Within BEEF-vdW, CdRb<sub>2</sub>F<sub>2</sub>Cl<sub>2</sub> in I4/mmm is found to have a unit cell volume (14 atoms) of 363.1 Å³.
Within DFT-PBEsol, V3Mn2Al in P4/mmm is found to have a unit cell volume (Z = 1) of 73.55 Å³ and a volume per atom of 12.26 Å³.
Within PET-OMat-S (machine-learned potential), VFeO<sub>4</sub>-II (remark: not the ground state) is found to have a volume of the unit cell of 298.8 Å³ and a number of atoms in the cell of 24.
Ir<sub>2</sub>CaBP in I4mm was studied in PET-OMat-S (machine-learned potential), where its unit cell volume equals 156.4 Å³ and its number of formula units Z equals 2.